Simulation summary

r2SCAN run on monoclinic La₂NpO₈Tl (P2/m), Mössbauer signal from 237Np nuclei finished: isomer shift (IS) at the Np site relative to NpAl₂ = -73 mm/s, quadrupole coupling eQV_zz at the Np site = 121.89 mm/s, Np-site V_zz = 62.3 ×10²¹ V/m², η_Q(Np) = 0.02
r2SCAN+rVV10 run on monoclinic K₂NpS₆Y₂ (C2/m), Mössbauer signal from 237Np nuclei finished: isomer shift (IS) at the Np site relative to NpAl₂ = -4 mm/s